First-principles data

Ca4AlGe3 (space group #25) was studied in r2SCAN meta-GGA, where its imaginary part of the dielectric constant due to interband transitions at 0.5 eV equals 6.3, its imaginary part of the dielectric constant due to interband transitions at 0.75 eV equals 5.6, its imaginary part of the dielectric constant due to interband transitions at 1 eV equals 8.5, its imaginary part of the dielectric constant due to interband transitions at 1.25 eV equals 10, its imaginary part of the dielectric constant due to interband transitions at 1.5 eV equals 12 and its imaginary part of the dielectric constant due to interband transitions at 2 eV equals 11.

Within vdW-DF3-opt1, Cu6InSn (space group #123) (m/n superlattice, m = 1, n = 1) is found to have a DOS near EF (about ±0.4 eV) of 0.279 states/eV per atom.

Within r2SCAN meta-GGA, Ba2Sr3In4 (space group #164) is found to have a principal EFG component Vzz at the Ba site of -0.40 ×10²¹ V/m², a barium electric field gradient (EFG) asymmetry parameter of 0.00, an absolute value of eQV_zz/h at the barium nucleus of 2.26 MHz and a highest nuclear quadrupole resonance frequency of barium of 1.13 MHz.

Co2O(PO4) (space group I41/amd) was studied in r²SCAN+U, where its absorptance averaged over the solar spectrum in the opaque limit equals 80 %, its T_lum (film thickness 10 nm) equals 92 %, its width of the hyperbolic region equals 0.21 eV and its interband ε2 averaged over 800–2500 nm equals 5.6.

Within r²SCAN+rVV10, TaTeCl9 (space group #2) is found to have an elastic tensor component C11 of 24.2 GPa, an elastic tensor component C12 of 8.5 GPa, an elastic tensor component C13 of 5.6 GPa, an elastic tensor component C22 of 21.4 GPa, an elastic tensor component C23 of 10.5 GPa and an elastic tensor component C33 of 24.2 GPa.

Within r2SCAN meta-GGA, Y2Ga3Si (space group #25) is found to have an energy below which phonons contribute half of the electrical resistivity at 77 K of 8.4 meV.

BiCu3S4 (space group #31) (at 300 kelvin) was studied in r2SCAN meta-GGA, where its frequency below which phonons contribute 50% of κL equals 36 cm-1 and its frequency below which phonons contribute 90% of κL equals 120 cm-1.

Mg3Rh2PdIn3 (space group #189) was studied in r2SCAN meta-GGA, where its lightness in the CIE L*a*b* color space equals 76, its CIELAB red-green coordinate a* equals 4, its CIELAB b* equals 7 and its CIELAB chroma C* equals 8.

Gd3NiPdAgIn3 (space group #174) was studied in r2SCAN meta-GGA, where its Gd 5d PDOS at EF (states/eV/Gd atom) equals 0.85, its Gd 4f PDOS at EF (states/eV/Gd atom) equals 0.063, its Ni 3d PDOS at EF (states/eV/Ni atom) equals 0.64, its Pd 4d PDOS at EF (states/eV/Pd atom) equals 0.14, its Ag 4d PDOS at EF (states/eV/Ag atom) equals 0.053 and its In 5s PDOS at EF (states/eV/In atom) equals 0.027.

ScHfN2 (space group #194) was studied in r2SCAN meta-GGA, where its real relative permittivity (n² − k²) at 633 nm equals -1.5 and its imaginary part of the dielectric function at 633 nm equals 6.3.

Within r2SCAN meta-GGA, primitive-mixed CuAu Cu2ZnSnS4 is found to have an elastic tensor component C11 of 103 GPa, an elastic tensor component C12 of 66.3 GPa, an elastic tensor component C13 of 64.2 GPa, an elastic tensor component C33 of 104 GPa, an elastic tensor component C44 of 43.9 GPa and an elastic tensor component C66 of 46.6 GPa.

Within r2SCAN meta-GGA, baddeleyite-type TiO2 (space group P21/c) (at 600 K) is found to have a median mean free path (MFP) of heat-conducting phonons of 4.3 nm, a v_median of heat-carrying phonons of 3.9 km s⁻¹ and a median relaxation time of heat-carrying phonons of 1.0 ps.

Within r²SCAN + spin-orbit coupling, Mg2CdBr6·12H2O (space group #148) is found to have a valence-band spin-splitting energy of 0.00 meV, a spin-splitting coefficient αVB of 0.00 eV Å, a conduction-band spin splitting Δc of 0.00 meV and a spin-splitting coefficient α for conduction electrons of 0.00 eV Å.

Ac2NpO6 (space group Pnnm) was studied in r²SCAN+U, where its formation enthalpy equals -3.45 eV/atom.

Within GGA-PBEsol, La6Sb3Se2S (space group C2/m) is found to have a lowest zone-center optical phonon frequency (negative if imaginary) of 56.64 cm-1.

ordered In0.8Ga0.2As0.8Sb0.2 (space group #160) was studied in GGA-PBEsol, where its lowest zone-center optical phonon frequency (negative if imaginary) equals 29.72 cm-1.